Computed values

Ca4TeS3 (Pm-3m)
functional: DFT-PBEsol
optical anisotropy Δn (ne − no): 0.000